- tetragonal SrC2 (space group I4/mmm, tetragonal), +0.5% (100) biaxial strain: PBEsol lowest zone-center optical phonon frequency (negative if imaginary) 194.2 cm-1
- triclinic C2H8CdN4O8Re2S2 (space group P-1, triclinic): r2SCAN+rVV10 shifted to the HSE06 gap refractive index at 589 nm at 31° to the c axis 1.89, refractive index at 589 nm in a direction 39° from the b axis 1.99, refractive index at 589 nm for light polarized at 58° to a 2.03
- orthorhombic Mg8In2Ga3 (space group Cmmm, orthorhombic): r2SCAN unscreened Drude plasma frequency ħω_p 4.82 eV, smallest principal Drude plasma energy ħω_p 4.53 eV, energy of the lowest-lying plasmon 11.75 eV, −ε′/ε″ (633 nm) 0.38, solar absorptivity of the opaque material 31 %, visible light transmission (VLT) through a 10 nm film 15 %
- half-Heusler MnNiSb (space group F-43m, cubic): r2SCAN phonon cutoff frequency 239 cm-1, mean vibrational frequency 169 cm-1, TD derived from the average phonon frequency 325 K, maximum phonon gap 0 cm-1, zero-point vibrational energy 31.5 meV per atom, cV(298 K) 0.299 kJ/(kg K) [experiment: Debye temperature = 312 K (bulk value, inelastic neutron scattering)]
- orthorhombic Ca2Ge: r2SCAN+SOC (remark: The undoped crystal's own electrons and holes change the coefficient by 10 μV/K or more up to 10¹⁸ per cm³ at 600 K and up to 10¹⁹ at 900 K, and the second set's often at heavier doping and lower temperature too. Those values, of which some even have their sign reversed, hang on the gap, and on giving electrons and holes the same relaxation time. r2SCAN usually makes a gap too narrow. HSE06 gives these bands a gap of 0.74 eV) intrinsic c-axis conductivity per unit relaxation time (σc/τ) at T = 300 K 5.3e-06 ×10¹⁸ per Ω m s, intrinsic c-axis conductivity per unit relaxation time (σc/τ) at T = 600 K 0.0060 ×10¹⁸ per Ω m s, intrinsic c-axis conductivity per unit relaxation time (σc/τ) at T = 900 K 0.093 ×10¹⁸ per Ω m s
- Ca3Mn2Ge3O12 (space group I41/a): r2SCAN+U electron effective mass mn* (density of states) 11 m₀, 300 K effective density of conduction-band states NC 8.8e+20 per cm³, energy distance to the next-lowest conduction band with the same spin orientation 0.00 eV, effective hole mass 24 m₀, valence band DOS mass 14 m₀, effective valence band density of states (300 K) 1.3e+21 per cm³
- monoclinic Cu2PdTe6 (space group P21/c, monoclinic): r2SCAN+rVV10 calculated density 7.65 g cm⁻³, formation energy with respect to competing phases 24 meV per atom, atomisation energy per atom 3.18 eV/atom, DOS at EF 0.47 per eV per atom
- trigonal W3MoTe2Se2S4 (space group P3m1, trigonal): HSE06 calculated band gap Eg 0.0 eV